Computed values

Task: estimate the r2SCAN result for Ba2Ru2ZnSb4 (space group No. 115).
Answer: total magnetization per formula unit 0.00 μB

Task: estimate the r²SCAN+U result for Li3Cr4O8 (space group No. 166).
Answer: net moment per formula unit 0.00 μB

Q: What does r2SCAN give for Mn2CoSb (space group Imm2)?
A: The net magnetic moment is 0.00 μB/formula unit.

Task: estimate the AM05 result for Pb2ZrRuO6 (space group No. 123) (remark: another spin order may be lower).
Answer: total magnetic moment 1.61 μB per formula unit

Task: estimate the r²SCAN+U result for MgTi14O25 (space group No. 1) (remark: the magnetic order is undecided).
Answer: net moment 0.00 μB/formula unit

Q: What does r²SCAN+rVV10 give for Rh2Si2Se (space group No. 14)?
A: The total spin moment is 0.00 μB per formula unit.

Task: estimate the HSE06 result for Mg2Ge3O8 (space group P4332).
Answer: total magnetization per formula unit 0.00 μB

Q: What does r2SCAN give for Fe6Ru7Ga (space group R-3)?
A: The magnetic moment is 0.00 μB/formula unit.